Calculated properties

Cd2HgS2Se (P3m1) by GLLB-SC -> harmonic mean of the directional hole effective masses 0.197 m_e
InAlP2 (P3m1) by DFT (PBEsol) -> harmonic mean of the directional hole effective masses 0.295 m_e, isotropic shear modulus μ (Hill approximation) 37.01 GPa, aggregate Young's modulus Y (VRH) 95.45 GPa, C11 128.5 GPa, C12 53.72 GPa